Simulation summary

With r2SCAN with HSE06 band edges, we obtain for a Mg-for-Al substitution (MgAl) in Sr$_{6}$Sc$_{2}$Al$_{4}$O$_{15}$ (C2) (4c site (0.19, 0.04, 0.76)) (remark: further charges may be stable) a zero-phonon line energy E$_{ZPL}$ for capture of an electron by the defect with charge 0 of 4.39 eV, a reorganization energy for electron capture by the q = 0 defect of 1.40 eV, a mean phonon energy of the q → q − 1 electron-capture transition with q = 0 of 55 meV, a lower limit on the Huang–Rhys factor for electron capture by a center of charge 0 of 25.3, a classical electron capture barrier for charge state 0 of 1.59 eV and a peak emission energy E$_{em}$ for electron capture at charge 0 (if radiative) of 2.99 eV.
Calculations on a F-for-O substitution ($\mathrm{F_{O}}$) in gurimite (barium orthovanadate) (6c site (0, 0, 0.33)) with r2SCAN with HSE06 band edges (remark: further charges may be stable) yield a zero-phonon line (ZPL) for hole capture at q = 0 of 3.93 eV, a lattice reorganization energy λ (h⁺ capture, initial q = 0) of 1.26 eV, an average vibrational quantum for hole capture by a center of charge 0 of 70 meV, a lower-bound Huang-Rhys factor for capture of a hole by the defect with charge 0 of 18.0, a classical nonradiative hole-trapping barrier (defect charge 0 before capture) of 1.41 eV and a PL peak position for radiative hole capture by the 0 charge state of 2.67 eV.
With r2SCAN+rVV10 with HSE06 band edges, we obtain for Ga on Ge's site in Ge2SeS (P21/m) (site 2e at 0.36 0.25 0.88) a zero-phonon line energy E$_{ZPL}$ for capture of an electron by the defect with charge 0 of 1.08 eV, a reorganization energy for electron capture by the q = 0 defect of 0.26 eV, a mean phonon energy of the q → q − 1 electron-capture transition with q = 0 of 27 meV, a classical electron capture barrier for charge state 0 of 0.64 eV, a peak emission energy E$_{em}$ for electron capture at charge 0 (if radiative) of 0.82 eV and an emission linewidth at room temperature for electron capture by the 0 charge state of 0.28 eV.
Calculations on a F-for-S substitution ($\mathrm{F_{S}}$) in RbCu$_{2}$VS$_{4}$ (Ama2) (Wyckoff position 4b at (0.25, 0.3, 0.51)) with r2SCAN with HSE06 band edges (remark: further charges may be stable) yield a zero-phonon line energy E$_{ZPL}$ for capture of an electron by the defect with charge +1 of 1.18 eV, a reorganization energy for electron capture by the q = +1 defect of 0.27 eV, a mean phonon energy of the q → q − 1 electron-capture transition with q = +1 of 42 meV, a lower limit on the Huang–Rhys factor for electron capture by a center of charge +1 of 6.4, a classical electron capture barrier for charge state +1 of 0.75 eV and a peak emission energy E$_{em}$ for electron capture at charge +1 (if radiative) of 0.90 eV.
With r2SCAN with HSE06 band edges, we obtain for an Ir vacancy (VIr) in AgIr(SO$_{4}$)$_{2}$ (C2/m) (remark: further charges may be stable) a zero-phonon line energy E$_{ZPL}$ for capture of an electron by the defect with charge -2 of 1.76 eV, a reorganization energy for electron capture by the q = -2 defect of 0.56 eV, a mean phonon energy of the q → q − 1 electron-capture transition with q = -2 of 103 meV, a lower limit on the Huang–Rhys factor for electron capture by a center of charge -2 of 5.5, a classical electron capture barrier for charge state -2 of 0.63 eV and a peak emission energy E$_{em}$ for electron capture at charge -2 (if radiative) of 1.19 eV.
Calculations on a N-for-O substitution (NO) in Cd$_{2}$(SO$_{4}$)(OH)$_{2}$ (C2/c) (8f (0.11, 0.42, 0.41)) with r2SCAN with HSE06 band edges yield a zero-phonon line (ZPL) for hole capture at q = -1 of 2.33 eV, a lattice reorganization energy λ (h⁺ capture, initial q = -1) of 1.13 eV, an average vibrational quantum for hole capture by a center of charge -1 of 59 meV, a lower-bound Huang-Rhys factor for capture of a hole by the defect with charge -1 of 19.1, a classical nonradiative hole-trapping barrier (defect charge -1 before capture) of 0.32 eV and a PL peak position for radiative hole capture by the -1 charge state of 1.20 eV.
With r2SCAN with HSE06 band edges, we obtain for a Se-for-As substitution (SeAs) in MgAs$_{2}$ (I4$_{1}$22) a zero-phonon line (ZPL) for hole capture at q = 0 of 1.23 eV, a lattice reorganization energy λ (h⁺ capture, initial q = 0) of 0.54 eV, an average vibrational quantum for hole capture by a center of charge 0 of 13 meV, a lower-bound Huang-Rhys factor for capture of a hole by the defect with charge 0 of 41.4, a classical nonradiative hole-trapping barrier (defect charge 0 before capture) of 0.23 eV and a PL peak position for radiative hole capture by the 0 charge state of 0.70 eV.
With r2SCAN with HSE06 band edges, we obtain for a N-for-O substitution (NO) in spurrite (Ca$_{5}$Si$_{2}$O$_{8}$(CO$_{3}$)) (site multiplicity 4, Wyckoff letter e, coordinates 0.26 0.7 0.21) (remark: further charges may be stable) a zero-phonon line energy E$_{ZPL}$ for capture of an electron by the defect with charge 0 of 4.30 eV, a reorganization energy for electron capture by the q = 0 defect of 1.51 eV, a mean phonon energy of the q → q − 1 electron-capture transition with q = 0 of 86 meV, a lower limit on the Huang–Rhys factor for electron capture by a center of charge 0 of 17.6 and a peak emission energy E$_{em}$ for electron capture at charge 0 (if radiative) of 2.79 eV.
With r2SCAN with HSE06 band edges, we obtain for a Se interstitial ($\mathrm{Se_{i}}$) in HgBeSe$_{2}$ (Pna2$_{1}$) a zero-phonon line energy E$_{ZPL}$ for capture of an electron by the defect with charge +1 of 1.37 eV, a reorganization energy for electron capture by the q = +1 defect of 0.36 eV, a mean phonon energy of the q → q − 1 electron-capture transition with q = +1 of 29 meV, a lower limit on the Huang–Rhys factor for electron capture by a center of charge +1 of 12.6, a classical electron capture barrier for charge state +1 of 0.70 eV and a peak emission energy E$_{em}$ for electron capture at charge +1 (if radiative) of 1.01 eV.
Calculations on an I vacancy (VI) in Ac$_{3}$Si$_{2}$S$_{8}$I (C2/c) with r2SCAN+rVV10 with HSE06 band edges yield a zero-phonon line (ZPL) for hole capture at q = -1 of 2.50 eV, a lattice reorganization energy λ (h⁺ capture, initial q = -1) of 1.45 eV, a PL peak position for radiative hole capture by the -1 charge state of 1.04 eV and a 300 K emission peak width (FWHM) for capture of a VBM hole by the -1 charge state of 0.66 eV.
With DD-RSH-CAM, we obtain for an interstitial H atom ($\mathrm{H_{i}}$) in zircon-type scandium vanadate (remark: further charges may be stable) a zero-phonon line (ZPL) for hole capture at q = 0 of 3.08 eV, a lattice reorganization energy λ (h⁺ capture, initial q = 0) of 1.36 eV, an average vibrational quantum for hole capture by a center of charge 0 of 91 meV, a classical nonradiative hole-trapping barrier (defect charge 0 before capture) of 0.54 eV and a PL peak position for radiative hole capture by the 0 charge state of 1.72 eV.
With r2SCAN+rVV10 with HSE06 band edges, we obtain for a Si-for-Al substitution (SiAl) in copper(I) tetrabromoaluminate (P$\bar{4}$2c) a zero-phonon line (ZPL) for hole capture at q = 0 of 2.13 eV, a lattice reorganization energy λ (h⁺ capture, initial q = 0) of 1.03 eV, an average vibrational quantum for hole capture by a center of charge 0 of 16 meV, a lower-bound Huang-Rhys factor for capture of a hole by the defect with charge 0 of 64.4, a classical nonradiative hole-trapping barrier (defect charge 0 before capture) of 0.29 eV and a PL peak position for radiative hole capture by the 0 charge state of 1.10 eV.
Calculations on an O vacancy (VO) in BGO (bismuth germanate) with r2SCAN with HSE06 band edges (remark: further charges may be stable) yield a zero-phonon line energy E$_{ZPL}$ for capture of an electron by the defect with charge +2 of 2.67 eV, a reorganization energy for electron capture by the q = +2 defect of 1.81 eV, a mean phonon energy of the q → q − 1 electron-capture transition with q = +2 of 17 meV, a lower limit on the Huang–Rhys factor for electron capture by a center of charge +2 of 103.6, a classical electron capture barrier for charge state +2 of 0.10 eV and a peak emission energy E$_{em}$ for electron capture at charge +2 (if radiative) of 0.86 eV.
Calculations on a P-on-Ge antisite defect (PGe) in chalcopyrite cadmium germanium phosphide (I$\bar{4}$2d) with r2SCAN with HSE06 band edges yield a zero-phonon line (ZPL) for hole capture at q = 0 of 1.45 eV, a lattice reorganization energy λ (h⁺ capture, initial q = 0) of 0.41 eV, an average vibrational quantum for hole capture by a center of charge 0 of 26 meV, a lower-bound Huang-Rhys factor for capture of a hole by the defect with charge 0 of 15.5, a classical nonradiative hole-trapping barrier (defect charge 0 before capture) of 0.67 eV and a PL peak position for radiative hole capture by the 0 charge state of 1.05 eV.
Calculations on an Al-for-Ti substitution (AlTi) in CaSc$_{2}$TiO$_{6}$ (R3) with r2SCAN with HSE06 band edges (remark: further charges may be stable) yield a zero-phonon line energy E$_{ZPL}$ for capture of an electron by the defect with charge 0 of 4.05 eV, a reorganization energy for electron capture by the q = 0 defect of 1.29 eV, a mean phonon energy of the q → q − 1 electron-capture transition with q = 0 of 68 meV, a lower limit on the Huang–Rhys factor for electron capture by a center of charge 0 of 19.0, a classical electron capture barrier for charge state 0 of 1.46 eV and a peak emission energy E$_{em}$ for electron capture at charge 0 (if radiative) of 2.75 eV.
With r2SCAN with HSE06 band edges, we obtain for a Nb-for-Ti substitution (NbTi) in Cu$_{2}$MgTiS$_{4}$ (I$\bar{4}$2m) (remark: further charges may be stable) a zero-phonon line (ZPL) for hole capture at q = 0 of 1.42 eV, a lattice reorganization energy λ (h⁺ capture, initial q = 0) of 0.19 eV, an average vibrational quantum for hole capture by a center of charge 0 of 44 meV, a lower-bound Huang-Rhys factor for capture of a hole by the defect with charge 0 of 4.4, a classical nonradiative hole-trapping barrier (defect charge 0 before capture) of 1.95 eV and a PL peak position for radiative hole capture by the 0 charge state of 1.23 eV.
Calculations on an As vacancy (VAs) in CsAs$_{2}$Se$_{3}$ (Pnma) (4c site (0.49, 0.25, 0.78)) with r2SCAN+rVV10 with HSE06 band edges yield a zero-phonon line (ZPL) for hole capture at q = -3 of 1.34 eV, a lattice reorganization energy λ (h⁺ capture, initial q = -3) of 0.53 eV, an average vibrational quantum for hole capture by a center of charge -3 of 8 meV, a lower-bound Huang-Rhys factor for capture of a hole by the defect with charge -3 of 65.7, a classical nonradiative hole-trapping barrier (defect charge -3 before capture) of 0.31 eV and a PL peak position for radiative hole capture by the -3 charge state of 0.81 eV.
Calculations on a Zn-on-S antisite defect (ZnS) in 8H-zinc sulfide (P6$_{3}$mc) (Wyck. 2b, frac. coords. 1/3 2/3 0.22) with r2SCAN with HSE06 band edges yield a zero-phonon line (ZPL) for hole capture at q = +1 of 1.70 eV, a lattice reorganization energy λ (h⁺ capture, initial q = +1) of 0.56 eV, an average vibrational quantum for hole capture by a center of charge +1 of 25 meV, a lower-bound Huang-Rhys factor for capture of a hole by the defect with charge +1 of 22.0, a classical nonradiative hole-trapping barrier (defect charge +1 before capture) of 0.59 eV and a PL peak position for radiative hole capture by the +1 charge state of 1.14 eV.
With r2SCAN with HSE06 band edges, we obtain for an O-for-P substitution (OP) in CdSiAsP (Cc) a zero-phonon line (ZPL) for hole capture at q = -1 of 0.97 eV, a lattice reorganization energy λ (h⁺ capture, initial q = -1) of 0.57 eV, an average vibrational quantum for hole capture by a center of charge -1 of 18 meV and a classical nonradiative hole-trapping barrier (defect charge -1 before capture) of 0.07 eV.
Calculations on Sr on Na's site in NaBH4 (P42/nmc) with r2SCAN with HSE06 band edges yield a zero-phonon line (ZPL) for hole capture at q = 0 of 6.46 eV, a lattice reorganization energy λ (h⁺ capture, initial q = 0) of 0.55 eV, an average vibrational quantum for hole capture by a center of charge 0 of 111 meV, a lower-bound Huang-Rhys factor for capture of a hole by the defect with charge 0 of 5.0, a classical nonradiative hole-trapping barrier (defect charge 0 before capture) of 15.76 eV and a PL peak position for radiative hole capture by the 0 charge state of 5.90 eV.
Calculations on a S interstitial ($\mathrm{S_{i}}$) in BaPdS$_{2}$ (Cmcm) with r2SCAN+rVV10 with HSE06 band edges yield a zero-phonon line energy E$_{ZPL}$ for capture of an electron by the defect with charge +2 of 0.85 eV, a reorganization energy for electron capture by the q = +2 defect of 0.51 eV, a mean phonon energy of the q → q − 1 electron-capture transition with q = +2 of 13 meV, a lower limit on the Huang–Rhys factor for electron capture by a center of charge +2 of 39.9 and a classical electron capture barrier for charge state +2 of 0.06 eV.
With r2SCAN+rVV10 with HSE06 band edges, we obtain for a Si-for-Al substitution (SiAl) in AgCuAl$_{2}$Te$_{4}$ (I$\bar{4}$) (Wyckoff position 2b at (0, 0, 0.5)) (remark: further charges may be stable) a zero-phonon line (ZPL) for hole capture at q = -1 of 1.32 eV, a lattice reorganization energy λ (h⁺ capture, initial q = -1) of 0.71 eV, a PL peak position for radiative hole capture by the -1 charge state of 0.61 eV and a 300 K emission peak width (FWHM) for capture of a VBM hole by the -1 charge state of 0.45 eV.
Calculations on an Al-for-Hf substitution (AlHf) in cesium hexafluorohafnate (P$\bar{3}$m1) with r2SCAN with HSE06 band edges (remark: further charges may be stable) yield a zero-phonon line energy E$_{ZPL}$ for capture of an electron by the defect with charge 0 of 5.68 eV, a reorganization energy for electron capture by the q = 0 defect of 2.52 eV, a mean phonon energy of the q → q − 1 electron-capture transition with q = 0 of 55 meV, a lower limit on the Huang–Rhys factor for electron capture by a center of charge 0 of 45.5, a classical electron capture barrier for charge state 0 of 0.99 eV and a peak emission energy E$_{em}$ for electron capture at charge 0 (if radiative) of 3.16 eV.
Calculations on Mg on Al's site in CaAlO(BO3) (Ccc2) with r2SCAN with HSE06 band edges (remark: further charges may be stable) yield a zero-phonon line energy E$_{ZPL}$ for capture of an electron by the defect with charge 0 of 4.21 eV, a reorganization energy for electron capture by the q = 0 defect of 1.32 eV, a mean phonon energy of the q → q − 1 electron-capture transition with q = 0 of 74 meV, a lower limit on the Huang–Rhys factor for electron capture by a center of charge 0 of 17.9, a classical electron capture barrier for charge state 0 of 1.58 eV and a peak emission energy E$_{em}$ for electron capture at charge 0 (if radiative) of 2.89 eV.
With r2SCAN with HSE06 band edges, we obtain for Co on Al's site in Al2(CN2)3 (R-3c) a zero-phonon line energy E$_{ZPL}$ for capture of an electron by the defect with charge +1 of 3.47 eV, a reorganization energy for electron capture by the q = +1 defect of 0.51 eV, a mean phonon energy of the q → q − 1 electron-capture transition with q = +1 of 110 meV, a lower limit on the Huang–Rhys factor for electron capture by a center of charge +1 of 4.6, a classical electron capture barrier for charge state +1 of 4.29 eV and a peak emission energy E$_{em}$ for electron capture at charge +1 (if radiative) of 2.96 eV.
With r2SCAN with HSE06 band edges, we obtain for Te on Ge's site in MgGeTeO6 (P-31c) (remark: further charges may be stable) a zero-phonon line (ZPL) for hole capture at q = +1 of 3.20 eV, a lattice reorganization energy λ (h⁺ capture, initial q = +1) of 1.36 eV, an average vibrational quantum for hole capture by a center of charge +1 of 73 meV, a lower-bound Huang-Rhys factor for capture of a hole by the defect with charge +1 of 18.6, a classical nonradiative hole-trapping barrier (defect charge +1 before capture) of 0.62 eV and a PL peak position for radiative hole capture by the +1 charge state of 1.84 eV.
Calculations on a Pr-for-Zn substitution (PrZn) in defect chalcopyrite zinc gallium selenide with r2SCAN with HSE06 band edges yield a zero-phonon line (ZPL) for hole capture at q = -1 of 2.25 eV, a lattice reorganization energy λ (h⁺ capture, initial q = -1) of 0.70 eV, an average vibrational quantum for hole capture by a center of charge -1 of 16 meV, a lower-bound Huang-Rhys factor for capture of a hole by the defect with charge -1 of 43.4, a classical nonradiative hole-trapping barrier (defect charge -1 before capture) of 0.85 eV and a PL peak position for radiative hole capture by the -1 charge state of 1.55 eV.
Calculations on a Te-for-Sb substitution (TeSb) in CdSbS$_{2}$Cl (Pnma) with r2SCAN with HSE06 band edges yield a zero-phonon line (ZPL) for hole capture at q = 0 of 1.57 eV, a lattice reorganization energy λ (h⁺ capture, initial q = 0) of 0.79 eV, an average vibrational quantum for hole capture by a center of charge 0 of 19 meV, a lower-bound Huang-Rhys factor for capture of a hole by the defect with charge 0 of 42.4, a classical nonradiative hole-trapping barrier (defect charge 0 before capture) of 0.19 eV and a PL peak position for radiative hole capture by the 0 charge state of 0.78 eV.
With r2SCAN+rVV10 with HSE06 band edges, we obtain for a Te-on-In antisite defect (TeIn) in ScInTe$_{3}$ (Cmc2$_{1}$) a zero-phonon line (ZPL) for hole capture at q = -1 of 0.59 eV, a lattice reorganization energy λ (h⁺ capture, initial q = -1) of 0.35 eV, an average vibrational quantum for hole capture by a center of charge -1 of 12 meV, a lower-bound Huang-Rhys factor for capture of a hole by the defect with charge -1 of 28.6 and a classical nonradiative hole-trapping barrier (defect charge -1 before capture) of 0.04 eV.
Calculations on an Ir vacancy (VIr) in IrSbS (Pbca) with r2SCAN with HSE06 band edges yield a zero-phonon line energy E$_{ZPL}$ for capture of an electron by the defect with charge 0 of 1.20 eV, a reorganization energy for electron capture by the q = 0 defect of 0.15 eV, a mean phonon energy of the q → q − 1 electron-capture transition with q = 0 of 20 meV, a lower limit on the Huang–Rhys factor for electron capture by a center of charge 0 of 7.7, a classical electron capture barrier for charge state 0 of 1.75 eV and a peak emission energy E$_{em}$ for electron capture at charge 0 (if radiative) of 1.04 eV.
With DD-RSH-CAM, we obtain for a B-for-Si substitution (BSi) in 8H-silicon carbide (Wyck. 2b, frac. coords. 1/3 2/3 0.75) (remark: further charges may be stable) a zero-phonon line energy E$_{ZPL}$ for capture of an electron by the defect with charge 0 of 2.12 eV, a reorganization energy for electron capture by the q = 0 defect of 1.16 eV, a mean phonon energy of the q → q − 1 electron-capture transition with q = 0 of 62 meV, a lower limit on the Huang–Rhys factor for electron capture by a center of charge 0 of 18.6, a classical electron capture barrier for charge state 0 of 0.20 eV and a peak emission energy E$_{em}$ for electron capture at charge 0 (if radiative) of 0.97 eV.
With r2SCAN with HSE06 band edges, we obtain for a S vacancy (VS) in MgBeS$_{2}$ (I$\bar{4}$2d) a zero-phonon line (ZPL) for hole capture at q = +1 of 2.11 eV, a lattice reorganization energy λ (h⁺ capture, initial q = +1) of 1.31 eV, an average vibrational quantum for hole capture by a center of charge +1 of 32 meV, a lower-bound Huang-Rhys factor for capture of a hole by the defect with charge +1 of 41.0, a classical nonradiative hole-trapping barrier (defect charge +1 before capture) of 0.12 eV and a PL peak position for radiative hole capture by the +1 charge state of 0.79 eV.